Simulation summary

| crystal | space group | functional | remark | result |
|---|---|---|---|---|
| In4NPAs2 | I-4, No. 82 | LDA | - | unit cell volume (16 atoms) 371.9 Å³ |
| SbS2 | C2/m, No. 12 | HSE06+D3(BJ) | - | volume of the conventional unit cell 280.5 Å³; number of formula units Z 4 |
| Cu2InGaO5 | P63/mmc | PBE | - | unit cell volume 217.6 Å³; number of atoms in the cell 18 |
| Ca3Ti2O7 | Imm2, No. 44 | rigid-ion Morse (force field) | doubtful | unit cell volume 288.3 Å³; number of atoms in the cell 24; volume per atom 12.01 Å³ |
| Al6P4SbAs | Cm, No. 8 | MACE-MPA-0+D3(BJ) (machine-learned potential) | - | cell volume 521.9 Å³; number of atoms in the cell 24 |
| Hg2ZnSb2 | P3m1, No. 156 | PET-OMAD-S (machine-learned potential) | - | unit cell volume 125.0 Å³; number of formula units Z 1; volume per atom 25.00 Å³ |
| Ag7Au5In2Sn2 | I-42m, No. 121 | PBEsol | - | unit-cell volume (32 atoms) 577.0 Å³ |
| Hf3Zr5N8 | P3m1, No. 156 | r²SCAN | - | cell volume 189.7 Å³; number of formula units Z 1 |
| Mn3V3O8 | P1, No. 1 | r²SCAN | - | unit cell volume 306.6 Å³; number of atoms in the cell 28 |
| ThPbI6 | P-31c | r²SCAN | - | cell volume V 741.7 Å³; number of formula units Z 2; volume per atom 46.35 Å³ |
| MgN2 | I4/mmm | PBEsol | - | conventional cell volume (6 atoms) 58.41 Å³ |
| Y3Sc3In2N8 | P2/m, No. 10 | PET-OMAD-S+D3(BJ) (machine-learned potential) | - | conventional cell volume 198.0 Å³; number of atoms in the cell 16 |
| In2Ga2AlSb5 | C222 | HSE06 | - | volume of the conventional unit cell 1253 Å³; number of formula units Z 4 |
| half-Heusler yttrium palladium bismuthide | F-43m, No. 216 | PBEsol | - | cell volume V 291.3 Å³; number of formula units Z 4 |
| ilmenite-type manganese metagermanate | R-3, No. 148 | PET-OMat-S (machine-learned potential) | - | unit cell volume (hexagonal axes) 328.2 Å³; number of atoms in the cell 30 |
| CuInSeS | Cc, No. 9 | PBEsol | - | unit-cell volume 358.2 Å³; number of formula units Z 4; volume per atom 22.39 Å³ |